DFT results

1. auricupride (Cu3Au), temperature: 300 K: r2SCAN 3rd-order/2nd-order force ratio in percent for thermal displacements with classical statistics 20, percentage share of four-phonon interactions in the scattering of heat-conducting phonons 10, Wigner coherence term as a percentage of total κL 4
2. In2TeO6 (space group Pnnm), temperature: 300 K: r2SCAN 3rd-order/2nd-order force ratio in percent for thermal displacements with classical statistics 13, percentage share of four-phonon interactions in the scattering of heat-conducting phonons 4, Wigner coherence term as a percentage of total κL 2
3. monoclinic AlNbO4 (space group C2/m), at 600 K: r2SCAN 3rd-order/2nd-order force ratio in percent for thermal displacements with classical statistics 18, percentage share of four-phonon interactions in the scattering of heat-conducting phonons 12, Wigner coherence term as a percentage of total κL 11
4. Na2YbGeO4 (space group I-42m), temperature: 600 K: r2SCAN 3rd-order/2nd-order force ratio in percent for thermal displacements with classical statistics 28, percentage share of four-phonon interactions in the scattering of heat-conducting phonons 11, Wigner coherence term as a percentage of total κL 9
5. YScO2Se (space group P21/m), temperature: 600 K: r2SCAN 3rd-order/2nd-order force ratio in percent for thermal displacements with classical statistics 21, percentage share of four-phonon interactions in the scattering of heat-conducting phonons 10, Wigner coherence term as a percentage of total κL 10
6. Cu2CrS4 (space group P-42m), temperature: 300 K: r2SCAN+rVV10 3rd-order/2nd-order force ratio in percent for thermal displacements with classical statistics 17, percentage share of four-phonon interactions in the scattering of heat-conducting phonons 9, Wigner coherence term as a percentage of total κL 2
7. MnCr2O8 (space group P-3), at 300 K: r2SCAN+U+rVV10 3rd-order/2nd-order force ratio in percent for thermal displacements with classical statistics 15, percentage share of four-phonon interactions in the scattering of heat-conducting phonons 13, Wigner coherence term as a percentage of total κL 5
8. Er2O2(CN2) (space group P-3m1), at 600 K: r2SCAN 3rd-order/2nd-order force ratio in percent for thermal displacements with classical statistics 22, percentage share of four-phonon interactions in the scattering of heat-conducting phonons 19, Wigner coherence term as a percentage of total κL 10